First-principles data

In2CdGeN4 [I-42m, #121], temperature: 300, grain: 20 by Boltzmann equation in r2SCAN+rVV10 -> isotropic average of the lattice thermal conductivity tensor at room temperature (Boltzmann transport, r2SCAN meta-GGA) 37.65 W/mK, lowest principal lattice thermal conductivity at room temperature from the phonon Boltzmann equation with r2SCAN force constants 34.60 W/mK, κ_L anisotropy (max/min) at room temperature from the r²SCAN phonon BTE 1.13, mean fractional phonon linewidth at room temperature from r²SCAN Boltzmann transport calculations 0.50 %, relative coherence contribution to the lattice thermal conductivity at room temperature (BTE, r2SCAN) 0.00 %, average lattice thermal conductivity at room temperature for a grain size of 20 nm (r2SCAN+rVV10) 5.74 W/mK